Computed values

Mo1 O7 V2 in No. 205
functional: DFT (r2SCAN)
unit cell volume (40 atoms): 649.2 Å³

Ga3 N2 P1 in No. 119
functional: r2SCAN+D3(BJ)
unit cell volume (Z = 2): 165.6 Å³

face-centered cubic Nb
functional: SevenNet-l3i5 (machine-learned potential)
unit cell volume: 75.70 Å³
number of atoms in the cell: 4
volume per atom: 18.93 Å³

B4 Ni1 W3 in No. 8
functional: r2SCAN+rVV10
unit cell volume: 159.0 Å³
number of formula units Z: 2